First-principles data

r2SCAN+rVV10 with HSE06 band edges gives a Mg-site vacancy (VMg) in ordered Mg0.5Hg0.25Cd0.25Se [I-42m, tetragonal] (growth conditions most conducive to defect formation) (remark: further charges may be stable) a defect formation energy at mid-gap of 1.75 eV.